| Compound | Space group | Functional | Result |
|---|---|---|---|
| Mg<sub>3</sub>Zn<sub>2</sub>Sn | P4/mmm | r²SCAN | conventional cell volume (Z = 1) 116.6 Å³; volume per atom 19.43 Å³ |
| hcp Ru | - | GGA-PBE | conventional cell volume (2 atoms) 27.77 Å³ |
| Li<sub>10</sub>CuAgO<sub>8</sub> | C2/m | GGA-PBEsol | conventional cell volume 390.3 Å³; number of formula units Z 2 |
| FePt<sub>2</sub>SbO<sub>8</sub> | Imm2 | r2SCAN+U | conventional cell volume (Z = 2) 263.8 Å³ |
| Li<sub>2</sub>Ni<sub>3</sub>AlO<sub>6</sub> | C2 | r2SCAN+U | conventional cell volume 205.7 Å³; number of formula units Z 2; volume per atom 8.570 Å³ |
| CsSrBr2Cl | P42/mcm | r2SCAN+rVV10 | conventional cell volume 759.4 Å³; number of formula units Z 4 |
| Ti<sub>2</sub>CuAl | P4/mmm | r²SCAN | conventional cell volume 120.5 Å³; number of atoms in the cell 8 |
| ThCr2Si2-type LaNi<sub>2</sub>As<sub>2</sub> | - | r²SCAN | conventional cell volume 173.5 Å³; number of atoms in the cell 10; volume per atom 17.35 Å³ |
| CaRhNiSi<sub>2</sub> | I-4m2 | MACE-MPA-0 (machine-learned potential) | conventional cell volume 161.8 Å³; number of atoms in the cell 10 |
| CdGa<sub>4</sub>As<sub>4</sub>S | R3m | r2SCAN+rVV10 | conventional cell volume (hexagonal axes, Z = 3) 688.2 Å³; volume per atom 22.94 Å³ |
| Lu<sub>4</sub>SnSiS<sub>2</sub> | I-4m2 | HSE | conventional cell volume 370.7 Å³; number of atoms in the cell 16 |
| Hf<sub>3</sub>GeN | Cmcm | GGA-PBEsol | conventional cell volume (Z = 4) 315.3 Å³ |